When monoclinic Ga4B4As6BiSb (Pm) is calculated with PET-OMAD-S (machine-learned potential), the shear modulus (Hill average) is 48.86 GPa, the Young's modulus (Hill average) is 122.0 GPa, the Poisson's ratio (Hill average) is 0.249, the longitudinal speed of sound in a polycrystal is 4.975 km/s, the transverse speed of sound in a polycrystal is 2.878 km/s and the elastic Debye temperature is 354.0 K.

When CaCd2Al2Se6 (P1) is calculated with PET-OMAD-S (machine-learned potential), the shear modulus (Hill average) is 11.59 GPa, the Young's modulus (Hill average) is 30.96 GPa, the Poisson's ratio (Hill average) is 0.336, the longitudinal speed of sound in a polycrystal is 3.312 km/s, the transverse speed of sound in a polycrystal is 1.647 km/s and the elastic Debye temperature is 181.2 K.

When monoclinic MgAlGaSe4 (P2) (m/n superlattice, m = 2, n = 2) is calculated with PET-OMAD-S (machine-learned potential), the shear modulus (Hill average) is 19.72 GPa, the Young's modulus (Hill average) is 50.89 GPa, the Poisson's ratio (Hill average) is 0.290, the longitudinal speed of sound in a polycrystal is 3.994 km/s, the transverse speed of sound in a polycrystal is 2.172 km/s and the elastic Debye temperature is 247.4 K.

When tetragonal Zr5Cu2Al (I4/mmm) is calculated with PET-OMat-S (machine-learned potential), the shear modulus (Hill average) is 39.20 GPa, the Young's modulus (Hill average) is 104.1 GPa, the elastic constant C11 is 140.0 GPa, the elastic constant C12 is 72.27 GPa, the elastic constant C13 is 88.30 GPa and the elastic constant C33 is 129.6 GPa.

When tetragonal TiNbCuAl5 (P4/mmm) is calculated with PET-OMat-S (machine-learned potential), the shear modulus (Hill average) is 69.24 GPa, the Young's modulus (Hill average) is 173.2 GPa, the elastic constant C11 is 181.9 GPa, the elastic constant C12 is 115.6 GPa, the elastic constant C13 is 63.56 GPa and the elastic constant C33 is 197.8 GPa.

We ran MACE-MPA-0 (machine-learned potential) on orthorhombic Ba2Cu3S5 (Cmmm) and found that its shear modulus (Hill average) is 14.16 GPa, its Young's modulus (Hill average) is 38.75 GPa, its Poisson's ratio (Hill average) is 0.369, its longitudinal speed of sound in a polycrystal is 3.995 km/s, its transverse speed of sound in a polycrystal is 1.822 km/s and its elastic Debye temperature is 210.9 K.

When rhombohedral KFeO3 (R3) is calculated with MACE-MPA-0+D3(BJ) (machine-learned potential), the shear modulus (Hill average) is 26.04 GPa, the Young's modulus (Hill average) is 66.79 GPa, the Poisson's ratio (Hill average) is 0.282, the longitudinal speed of sound in a polycrystal is 5.080 km/s, the transverse speed of sound in a polycrystal is 2.798 km/s and the elastic Debye temperature is 382.8 K.

We ran r2SCAN+D3(BJ) on monoclinic ditantalum pentoxide (C2/m) and found that its shear modulus (Hill average) is 61.67 GPa, its Young's modulus (Hill average) is 169.5 GPa, its Poisson's ratio (Hill average) is 0.375, its longitudinal speed of sound in a polycrystal is 6.367 km/s, its transverse speed of sound in a polycrystal is 2.850 km/s and its elastic Debye temperature is 399.0 K. As measured, Ta2O5 (phase not stated) has a shear modulus of 58 GPa (effective C44 of textured sputtered film, surface acoustic waves), a Young's modulus of 133 GPa (film, dual ion beam sputtered), a Poisson's ratio of 0.29 (film), a longitudinal speed of sound of 4.8 km/s (textured polycrystalline sputtered film) and a transverse speed of sound of 2.6 km/s (textured sputtered film, surface acoustic waves).

We ran PET-OMat-S (machine-learned potential) on Cd4S2SeTe (Amm2) and found that its shear modulus (Hill average) is 14.42 GPa, its Young's modulus (Hill average) is 39.04 GPa, its Poisson's ratio (Hill average) is 0.354, its longitudinal speed of sound in a polycrystal is 3.544 km/s, its transverse speed of sound in a polycrystal is 1.687 km/s and its elastic Debye temperature is 182.8 K.

We ran SevenNet-0 (machine-learned potential) on tetragonal Zn4HgO5 (I4/m) and found that its shear modulus (Hill average) is 33.65 GPa, its Young's modulus (Hill average) is 92.68 GPa, its elastic constant C11 is 143.5 GPa, its elastic constant C12 is 99.28 GPa, its elastic constant C13 is 160.1 GPa and its elastic constant C33 is 261.0 GPa.

We ran PBEsol on GaAl5As4Sb2 (P3m1) and found that its shear modulus (Hill average) is 32.92 GPa, its Young's modulus (Hill average) is 84.18 GPa, its elastic constant C11 is 109.9 GPa, its elastic constant C12 is 44.47 GPa, its elastic constant C13 is 32.05 GPa and its elastic constant C33 is 133.7 GPa.

When AgSbSeS (R3m) is calculated with PET-OMAD-S (machine-learned potential), the shear modulus (Hill average) is 21.04 GPa, the Young's modulus (Hill average) is 57.29 GPa, the elastic constant C11 is 107.5 GPa, the elastic constant C12 is 57.78 GPa, the elastic constant C13 is 56.10 GPa and the elastic constant C33 is 77.65 GPa.